Computed values

Ba2ZrF8 (Pnma), element: F by r2SCAN-L -> derivative of the average ¹⁹F chemical shielding with respect to volumetric strain 0.72 ppm per %, largest ¹⁹F CSA span (Ω) 171 ppm